Simulation summary

Formula, Space group, Theory, Result
HfTe2, P-3m1, optB86b-vdW, unit cell volume (Z = 1) 89.52 Å³
MgZnY4O8, F-43m, PBEsol, unit-cell volume (56 atoms) 788.8 Å³